Calculations on amorphous SiO2/largely crystalline HfO2 with a mixed oxide layer of 50% Ce and 50% Zr with r²SCAN (remark: a learned potential made the glass) yield a threshold shift of -0.404 V, an added thickness of 2.827 Å and an energy per cation from its crystalline oxide of 0.473 eV.

With SOGGA, we obtain for HfAgNiAl (P63mc) (on the lattice of HfPdNiAl) a density of states within about 0.2 eV of the Fermi level of 0.572 states/eV per atom.

Calculations on FePd5Zn4 (P4/mmm, No. 123) with r²SCAN yield a magnetisation of 0.31 T and a spin polarisation at Fermi level of -35 %.

Experiment gives the interface of GaAs with ZnSnP2 a valence band offset of 0.13 eV (GaAs's edge is the higher, staggered gaps) and a conduction band offset of 0.03 eV (in size, staggered gaps). Calculations on a tetragonal ZnSnP2 (110)/cubic GaAs (110) stack with HSE06 (remark: not checked against measurements) yield a valence offset (film less substrate) of -0.32 eV and a conduction offset (film less substrate) of 0.06 eV.

Calculations on MgZr5In3 (P6_3/mcm, No. 193) with r²SCAN yield a permittivity at 633 nm (ε1) of 3.5 and a permittivity at 633 nm (ε2) of 21.

Calculations on MgCrO4 (Cmcm) with r²SCAN yield a percent change of axes for 1 percent of volume (a) of 0.10, a percent change of axes for 1 percent of volume (b) of 0.40 and a percent change of axes for 1 percent of volume (c) of 0.50.

With r²SCAN, we obtain for CaMgIn3 (I-4m2) a resistivity times mean free path along worst axis of 43.0 ×10⁻¹⁶ Ω m².

Calculations on Pd5Cu2Ag2 (P-1) with r²SCAN yield a states at the Fermi level of 0.60 per eV per atom.

When K2Cd(CN)4 (Fd-3m) is measured, a = 12.84 Å (spinel). Calculations on potassium tetracyanocadmate (Fd-3m, No. 227) with PBE+D3 yield a lattice constant a of 12.880 Å.

Calculations on LaV(PO4)2 (C2, No. 5) with r2SCAN+U and HSE06 yield a strongest infrared line of 1075 cm-1, a strongest infrared line's intensity of 2418 km/mol, a total infrared intensity of 11003 km/mol and a highest polar longitudinal frequency of 1207 cm-1.

Calculations on cubic NbC (100) on top of polar orthorhombic ZrO2 (100) with r2SCAN+rVV10 (remark: this method failed a lab check: work of separation) yield a work of separation of 1.83 J/m².

Calculations on RbNa2As (Pmmn, No. 59) with r2SCAN+rVV10 yield an electron mass (along a) of 0.12 m_e, an electron mass (along c) of 0.12 m_e and an electron mass (along b) of 0.15 m_e.

With r²SCAN, we obtain for LaCu11Al (C2/m) a states at the Fermi level per eV per atom of its element (La 5d) of 0.78, a states at the Fermi level per eV per atom of its element (La 4f) of 0.067, a states at the Fermi level per eV per atom of its element (Cu 3d) of 0.094 and a states at the Fermi level per eV per atom of its element (Al 3p) of 0.52.

With r²SCAN, we obtain for Fe2CuGe2 (Pmma, No. 51) a net moment of 0.00 μB per atom.

Calculations on the (110) surface of Ti3FeIr2 (P4/mmm) (4.1 Å film) with r²SCAN yield a net moment of 0.30 μB per atom.

With r2SCAN+rVV10, we obtain for Na2LaAcTe4 (P2/m) a volume of 35.2 Å³ per atom.

Calculations on amorphous Ge18Te52S30 with r2SCAN+rVV10 (remark: a learned potential made the glass; the alloy has partly unmixed; this method failed its lab check; its conductivities tend to be low) yield a Allen-Feldman thermal conductivity at 300 K of 0.133 W/(m K) and a thermal diffusivity at 300 K of 0.110 mm²/s.

Calculations on LuCr2AlO6 (R3, No. 146) (lattice fixed to that of ScCr2AlO6) with HSEsol yield a bulk modulus of 268 GPa.

With r²SCAN, we obtain for SrRuRhB2 (I-4m2) a plasma frequency of 3.86 eV, a rms Fermi velocity of 5.29 ×10⁵ m/s, a resistivity times mean free path of 17.8 ×10⁻¹⁶ Ω m², a lowest plasma frequency of 2.08 eV, a highest plasma frequency of 4.49 eV and a resistivity times mean free path along best axis of 13.1 ×10⁻¹⁶ Ω m².

With r²SCAN, we obtain for KNaNbOF5 (Pna2_1, No. 33) a highest polar longitudinal frequency of 959 cm-1.

Calculations on SrCuSn2Si (I4mm, No. 107) with PBEsol yield an elastic constant C33 of 107.6 GPa, an elastic constant C44 of 41.58 GPa, a Poisson's ratio (Hill average) of 0.302, a longitudinal speed of sound in a polycrystal of 4.134 km/s, a transverse speed of sound in a polycrystal of 2.201 km/s and an elastic Debye temperature of 259.7 K.

Calculations on Na2UGeO6 (P42/m) with HSE06 yield an energy of formation of -2.49 eV per atom.

With r2SCAN and r2SCAN+rVV10, we obtain for zinc-blende indium phosphide (remark: signs depend on the cell's orientation) a Pockels coefficient (r41) of -2.42 pm/V.

With PET-OMat-S (machine-learned potential), we obtain for B5N2P2As (R3m, No. 160) a lowest optical phonon at the zone centre (negative if imaginary) of 129.8 cm⁻¹.

With r²SCAN, we obtain for β-divanadium nitride a bulk modulus of 287 GPa.

Calculations on LaTaGe3 (P6_3/mmc, No. 194) with r²SCAN yield a calculated band gap of 0.00 eV.

Calculations on ZrS2I2 (P-1, No. 2) with r2SCAN+rVV10 yield a gap slope with pressure of -107 meV/GPa, a calculated gap slope with log volume of 1.72 eV, a calculated least direct gap slope with log volume of 1.86 eV and a hydrostatic bulk modulus of 16.1 GPa.

Calculations on BaZnSe2 (Pmc2_1, No. 26) with HSE06 yield a calculated band gap of 1.99 eV.

Calculations on L12 Ni3Si (111) on top of monoclinic Ta2O5 (100) with r2SCAN+rVV10 yield a shortest distance across of 1.77 Å and an interface dipole of 0.35 eV.

With r2SCAN+rVV10, we obtain for ZrTi2Te4 (C2/m) a states at Fermi level with spin-orbit coupling of 0.46 per eV per atom.

Calculations on AuRu(SO4)2 (P-1, No. 2) with r²SCAN yield an energy of formation of -1.05 eV per atom.

Calculations on a single manganese impurity atom in hexagonal C40 titanium disilicide with PBEsol yield a heat of solution of Mn on Ti's site of -1.10 eV, a heat of solution of Mn on Ti's site at saturation of 0.34 eV and a change of volume by one atom of Mn on Ti's site of -8.5 Å³.